First-principles data

r²SCAN+rVV10 run on BaSe₂O₅ [C2/c] finished: conduction-band mass along the layers = 2.0 m_e, DOS effective mass md* of the conduction band = 2.6 m_e, electron effective density of states (Nc) at 300 K = 1.1e+20 cm⁻³, energy difference between the first and second conduction bands = 0.56 eV, valence-band hole effective mass = 1.5 m_e, in-plane effective mass of holes = 3.9 m_e
r²SCAN+rVV10 run on LaGaI₄ [C2/m] finished: conduction-band mass along the layers = 1.4 m_e, DOS effective mass md* of the conduction band = 4.1 m_e, electron effective density of states (Nc) at 300 K = 2e+20 cm⁻³, energy difference between the first and second conduction bands = 0.35 eV, valence-band hole effective mass = 0.72 m_e, in-plane effective mass of holes = 0.61 m_e
r²SCAN+rVV10 run on TlBr₄ [C2/m] finished: conduction-band mass along the layers = 2.1 m_e, DOS effective mass md* of the conduction band = 2.3 m_e, electron effective density of states (Nc) at 300 K = 9e+19 cm⁻³, energy difference between the first and second conduction bands = 0.08 eV, valence-band hole effective mass = 3.1 m_e, in-plane effective mass of holes = 3.6 m_e
r²SCAN+rVV10 run on UO2(OH)2 [Cmce] finished: conduction-band mass along the layers = 3.0 m_e, DOS effective mass md* of the conduction band = 7.5 m_e, electron effective density of states (Nc) at 300 K = 5.2e+20 cm⁻³, energy difference between the first and second conduction bands = 0.12 eV, valence-band hole effective mass = 2.3 m_e, in-plane effective mass of holes = 1.8 m_e
r²SCAN+rVV10 run on ordered IrSBr₀.₅Cl₀.₅ [Pmm2] finished: conduction-band mass along the layers = 0.14 m_e, DOS effective mass md* of the conduction band = 2.1 m_e, electron effective density of states (Nc) at 300 K = 7.8e+19 cm⁻³, energy difference between the first and second conduction bands = 0.00 eV, valence-band hole effective mass = 0.18 m_e, in-plane effective mass of holes = 0.13 m_e
r²SCAN+U+rVV10 run on MnBrCl₂ [C2/m] finished: conduction-band mass along the layers = 3.4 m_e, DOS effective mass md* of the conduction band = 3.5 m_e, electron effective density of states (Nc) at 300 K = 1.7e+20 cm⁻³, separation between the lowest conduction band and the next one of the same spin = 2.63 eV, valence-band hole effective mass = 6.6 m_e, in-plane effective mass of holes = 5.4 m_e
r²SCAN+rVV10 run on RbPaF6 [Cmme] finished: conduction-band mass along the layers = 5.7 m_e, DOS effective mass md* of the conduction band = 15 m_e, electron effective density of states (Nc) at 300 K = 1.5e+21 cm⁻³, energy difference between the first and second conduction bands = 0.17 eV, valence-band hole effective mass = 7.2 m_e, in-plane effective mass of holes = 12 m_e
r²SCAN+U+rVV10 run on MnPtCl₆ [C2] finished: conduction-band mass along the layers = 3.8 m_e, DOS effective mass md* of the conduction band = 3.2 m_e, electron effective density of states (Nc) at 300 K = 1.4e+20 cm⁻³, separation between the lowest conduction band and the next one of the same spin = 0.16 eV, energy distance to the bottom of the conduction band of opposite spin = 0.02 eV, valence-band hole effective mass = 3.0 m_e
r²SCAN+rVV10 run on CuP₄Se₄I [Cmce] finished: conduction-band mass along the layers = 1.5 m_e, DOS effective mass md* of the conduction band = 3.4 m_e, electron effective density of states (Nc) at 300 K = 1.6e+20 cm⁻³, energy difference between the first and second conduction bands = 0.00 eV, valence-band hole effective mass = 1.1 m_e, in-plane effective mass of holes = 0.80 m_e
r²SCAN+rVV10 run on LiOsCl₆ [C2/m] finished: conduction-band mass along the layers = 2.6 m_e, DOS effective mass md* of the conduction band = 5.1 m_e, electron effective density of states (Nc) at 300 K = 2.9e+20 cm⁻³, separation between the lowest conduction band and the next one of the same spin = 0.21 eV, valence-band hole effective mass = 1.5 m_e, in-plane effective mass of holes = 1.0 m_e